crystal  symmetry  theory  cell volume V (12 atoms) [Å³]
MgAgSb  F-43m  r²SCAN+SOC  275.9